Within r2SCAN, TiNbCP (P-6m2, no. 187) is found to have a nearest-neighbour Ti–C distance of 2.17 angstrom, a nearest-neighbour Nb–C distance of 2.24 angstrom, a nearest-neighbour Ti–P distance of 2.51 angstrom and a nearest-neighbour Nb–P distance of 2.55 angstrom.